First-principles data

Calculations on Al7Co2Fe2 [R-3m] (double counting: fixed, bands: pbesol, kelvin: 600) with PBEsol+DMFT at 600 K with a fixed double counting yield a magnetic-ion share of the DMFT DOS at the gap edge where that share is smaller (0 if gapless or if a wide band sets the gap) of 0.00 % and an average long-lived magnetic moment of the Fe atoms from DMFT of 1.09 μB. Calculations on LiMnC [Pbcm] (double counting: fixed, bands: pbesol, kelvin: 300) with PBEsol+DMFT at 300 K with a fixed double counting yield a magnetic-ion share of the DMFT DOS at the gap edge where that share is smaller (0 if gapless or if a wide band sets the gap) of 0.00 %. Calculations on Ta2ZrC3 [Immm] with PBEsol+DMFT at 600 K with a fixed double counting yield a magnetic-ion share of the DMFT DOS at the gap edge where that share is smaller (0 if gapless or if a wide band sets the gap) of 0.00 %. With PBEsol+DMFT at 600 K with a fixed double counting, we obtain for PtFeSi2 [Pmn21] (double counting: fixed, bands: pbesol, kelvin: 600) a magnetic-ion share of the DMFT DOS at the gap edge where that share is smaller (0 if gapless or if a wide band sets the gap) of 0.00 %. Calculations on BeFe5Mo6B6 [Pmn21] (double counting: fixed, bands: r2scan, kelvin: 600) with r2SCAN+DMFT at 600 K with a fixed double counting yield a magnetic-ion share of the DMFT DOS at the gap edge where that share is smaller (0 if gapless or if a wide band sets the gap) of 0.00 %. Calculations on Ni11Sb [P4/nmm] (double counting: fixed, bands: r2scan, kelvin: 600) with r2SCAN+DMFT at 600 K with a fixed double counting yield a magnetic-ion share of the DMFT DOS at the gap edge where that share is smaller (0 if gapless or if a wide band sets the gap) of 0.00 %. Calculations on Co9Si [R-3m] (double counting: fixed, bands: pbesol, kelvin: 600) with PBEsol+DMFT at 600 K with a fixed double counting yield a magnetic-ion share of the DMFT DOS at the gap edge where that share is smaller (0 if gapless or if a wide band sets the gap) of 0.00 % and an average long-lived magnetic moment of the Co atoms from DMFT of 1.02 μB. Calculations on Ta2CoB2 [Immm] with PBEsol+DMFT at 600 K with a fixed double counting yield a magnetic-ion share of the DMFT DOS at the gap edge where that share is smaller (0 if gapless or if a wide band sets the gap) of 0.00 %. Calculations on MnP-type FeAs [Pnma] (j: 1.2, double counting: fixed, bands: pbesol, kelvin: 600) with PBEsol+DMFT at 600 K with J = 1.2 eV and a fixed double counting yield a magnetic-ion share of the DMFT DOS at the gap edge where that share is smaller (0 if gapless or if a wide band sets the gap) of 0.00 %. With r2SCAN+DMFT at 600 K with a fixed double counting, we obtain for Ni3Fe2LiSb3 [Imm2] (double counting: fixed, bands: r2scan, kelvin: 600) a magnetic-ion share of the DMFT DOS at the gap edge where that share is smaller (0 if gapless or if a wide band sets the gap) of 0.00 % and an average long-lived magnetic moment of the Fe atoms from DMFT of 2.58 μB. With PBEsol+DMFT at 600 K with a fixed double counting, we obtain for MgPd8Sn2 [Immm] a magnetic-ion share of the DMFT DOS at the gap edge where that share is smaller (0 if gapless or if a wide band sets the gap) of 0.00 %. Calculations on Co3Ge [P63/mmc] (double counting: fixed, bands: r2scan, kelvin: 600) with r2SCAN+DMFT at 600 K with a fixed double counting yield a magnetic-ion share of the DMFT DOS at the gap edge where that share is smaller (0 if gapless or if a wide band sets the gap) of 0.00 %. With r2SCAN+DMFT at 600 K, we obtain for ScNi4Cu3O12 [Im-3] a magnetic-ion share of the DMFT DOS at the gap edge where that share is smaller (0 if gapless or if a wide band sets the gap) of 0.00 %. With PBEsol+DMFT at 600 K with a fixed double counting, we obtain for Ni2La3B2N3 [I4/mmm] (double counting: fixed, bands: pbesol, kelvin: 600) a magnetic-ion share of the DMFT DOS at the gap edge where that share is smaller (0 if gapless or if a wide band sets the gap) of 0.00 %. Calculations on Fe6Ga2Al [C2/m] with r2SCAN+DMFT at 600 K with a fixed double counting yield a magnetic-ion share of the DMFT DOS at the gap edge where that share is smaller (0 if gapless or if a wide band sets the gap) of 0.00 % and an average long-lived magnetic moment of the Fe atoms from DMFT of 1.52 μB. With r2SCAN+DMFT at 600 K, we obtain for MnFe4N5 [R3m] a magnetic-ion share of the DMFT DOS at the gap edge where that share is smaller (0 if gapless or if a wide band sets the gap) of 0.00 %. With r2SCAN+DMFT at 600 K with a fixed double counting, we obtain for NbMn6Ge6 [P6/mmm] a magnetic-ion share of the DMFT DOS at the gap edge where that share is smaller (0 if gapless or if a wide band sets the gap) of 0.00 % and an average long-lived magnetic moment of the Mn atoms from DMFT of 1.72 μB. Calculations on Cr5GaSe8 [C2/m] (double counting: fixed, bands: pbesol, kelvin: 600) with PBEsol+DMFT at 600 K with a fixed double counting yield a magnetic-ion share of the DMFT DOS at the gap edge where that share is smaller (0 if gapless or if a wide band sets the gap) of 32 %. With PBEsol+DMFT at 600 K with a fixed double counting, we obtain for Co6Mn4CrVB6 [Pmm2] (double counting: fixed, bands: pbesol, kelvin: 600) a magnetic-ion share of the DMFT DOS at the gap edge where that share is smaller (0 if gapless or if a wide band sets the gap) of 0.00 %. With PBEsol+DMFT at 600 K, we obtain for Ti4MoN4 [I4/m] a magnetic-ion share of the DMFT DOS at the gap edge where that share is smaller (0 if gapless or if a wide band sets the gap) of 0.00 %. Calculations on Fe5Si3 [I4/mcm] (double counting: fixed, bands: pbesol, kelvin: 600) with PBEsol+DMFT at 600 K with a fixed double counting yield a magnetic-ion share of the DMFT DOS at the gap edge where that share is smaller (0 if gapless or if a wide band sets the gap) of 0.00 %. With r2SCAN+DMFT at 600 K with a fixed double counting, we obtain for MnCoN2 [R3m] (double counting: fixed, bands: r2scan, kelvin: 600) a magnetic-ion share of the DMFT DOS at the gap edge where that share is smaller (0 if gapless or if a wide band sets the gap) of 0.00 %. Calculations on AlFe2B2 [Pbam] (double counting: fixed, bands: r2scan, kelvin: 600) with r2SCAN+DMFT at 600 K with a fixed double counting yield a magnetic-ion share of the DMFT DOS at the gap edge where that share is smaller (0 if gapless or if a wide band sets the gap) of 0.00 %. With r2SCAN+DMFT at 600 K with a fixed double counting, we obtain for Zr2Mn4P3 [P-62m] a magnetic-ion share of the DMFT DOS at the gap edge where that share is smaller (0 if gapless or if a wide band sets the gap) of 0.00 %.